Simulation summary

Sc6Te3SeS2 [C2/m] by DFT-r2SCAN => interband part of Im ε(ω) at a photon energy of 0.5 eV 37, interband part of Im ε(ω) at a photon energy of 0.75 eV 27, interband part of Im ε(ω) at a photon energy of 1 eV 16, interband part of Im ε(ω) at a photon energy of 1.25 eV 11, interband part of Im ε(ω) at a photon energy of 1.5 eV 12, interband part of Im ε(ω) at a photon energy of 2 eV 12
(001)-oriented monoclinic AlPt₄Si₃ surface [Pm], terminated by Al over Pt and, on the other side, terminated by Si over Pt by DFT-r2SCAN => mean specific surface energy 1.77 J m⁻², mean tensile surface stress τ (in-plane average) 0.4 N/m
triclinic CsH₄O₅Sb [P1̄] by DFT-r2SCAN => magnitude of the Sb quadrupole coupling constant 67.9 MHz, frequency of the uppermost Sb NQR line 18.3 MHz
tetragonal GaGe₄Pd₃Sr₂ [P4̄m2] by DFT-r2SCAN => E_f -0.65 eV/atom
tetragonal AgInSr₆ [I4/mmm], uniaxial [110] strain of +0.75% by DFT-r2SCAN => electronic DOS in a window of about ±0.2 eV centered on the Fermi energy 0.958 states/eV per atom, E_strain 0.077 meV/atom, uniaxial stress (+ tensile, − compressive) 0.172 GPa
trigonal Ag₄In₂Mg₃ [P3̄m1] by DFT-r2SCAN => optical reflectivity R at 450 nm 76 %, optical reflectivity R at 550 nm 69 %, optical reflectivity R at 633 nm 65 %, optical reflectivity R at 650 nm 64 %
Zr3O [Cmmm] by DFT-r2SCAN => net magnetization 0.00 μB per atom
monoclinic CaGeO₃ [C2/c], electrons as charge carriers by r2SCAN+SOC => 600 K Seebeck coefficient when doped to 1e+18 carriers per cubic centimeter -480 μV/K, 600 K Seebeck coefficient when doped to 1e+19 carriers per cubic centimeter -285 μV/K, 600 K Seebeck coefficient when doped to 1e+20 carriers per cubic centimeter -115 μV/K
monoclinic KO₄Rb₂U [C2/m] by r2SCAN+U => average electron effective mass 16.00 m₀
tetragonal Pt₃RhSi₄Zr₂ [P4̄m2] by DFT-r2SCAN => absorption cross section per particle volume (C_abs/V) for a small sphere immersed in water, 400 to 700 nm 11 μm²/μm³, absorption cross section per particle volume (C_abs/V) for a small sphere immersed in water, 700 to 1350 nm 3.4 μm²/μm³
monoclinic Cl₆K₃Mo [P2₁/c] by r2SCAN+U+rVV10 => net magnetization 0.00 μB per atom
Ni9Ge [P4/m] by DFT-r2SCAN => mass per unit volume 9.30 g/cm3, formation energy with respect to competing phases 35 meV/atom, cohesive energy 4.64 eV/atom, N(EF) 1.14 per eV per atom
triclinic C₁₄H₁₈BrClN₂ [P1̄] by r2SCAN+rVV10 => elastic stiffness C11 20.9 GPa, elastic stiffness C12 12.7 GPa, elastic stiffness C13 8.5 GPa, elastic stiffness C22 14.5 GPa, elastic stiffness C23 7.1 GPa, elastic stiffness C33 19.1 GPa
trigonal ClHfK₂Te₂ [P3̄m1], wavelength: 555, thickness: 200 by PBEsol, for the best-conducting or the mean polarisation => lowest plasmon energy (best-conducting or mean polarization) 1.07 eV, ħω at interband Im ε = 1 (best-conducting or mean polarization) 0.58 eV
trigonal AsCeCuH [P3̄m1] by DFT-r2SCAN => L* 74, CIELAB a* 1, CIELAB b* 2, C* value in CIELAB color space 2
rhombohedral Ca₂Pt₃Sr₂ [R3̄m] by DFT-r2SCAN => optical dielectric constant (real part, 633 nm) 1.4, imaginary part of the relative permittivity at 633 nm 16
non-crystalline Sb₀.₅₈Te₀.₄₂ by r2SCAN+rVV10 (remark: a learned potential made the glass; this method failed its lab check; its conductivities tend to be low) => kAF (T = 100 K) 0.157 W/(m·K), kAF (T = 150 K) 0.164 W/(m·K), kAF (T = 200 K) 0.166 W/(m·K), kAF (T = 250 K) 0.167 W/(m·K), kAF (T = 400 K) 0.169 W/(m·K), kAF (T = 500 K) 0.169 W/(m·K)
orthorhombic B₂MoO₁₂Pb₆ [Cmcm] by r2SCAN+rVV10 => average electron effective mass 0.86 m₀
monoclinic BiIn₂SbTe₄ [P2/m], neutral bismuth vacancy, 32-site supercell by DFT-r2SCAN => calculated E_LUMO − E_HOMO 0.000 eV
tetragonal CoO₄Sr₂ [I4/mmm] by r2SCAN+U => unscreened intraband plasma energy 2.45 eV, smallest eigenvalue of the unscreened plasma frequency tensor 0.69 eV, energy of the lowest-lying plasmon 1.22 eV, transparency bandwidth above the plasmon resonance 0.00 eV, total solar absorptance of an opaque surface 69 %, visible transmittance T_vis at a film thickness of 10 nm 50 %
BaGa(BO3)F2 [P63/m], Be on B's site by r2SCAN with HSE06 band edges => acceptor level (0/1-) above Ev 2.22 eV, acceptor level (0/1-) below Ec 4.99 eV
orthorhombic As₆BeZn₈ [Cmm2] by DFT-r2SCAN => E_f -0.20 eV/atom
HfNb3Co8 [P3m1] by DFT-r2SCAN => absolute value of the spin moment μS at the Hf site (SOC included) 0.27 μ_B, spin contribution to the total magnetic moment with SOC 11.93 μB per formula unit
monoclinic Nb₂O₁₅P₄ [P2₁] by DFT-r2SCAN => energy above the hull (EAH) 15 meV/atom, cohesive energy 5.79 eV/atom, mass per unit volume 3.09 g/cm3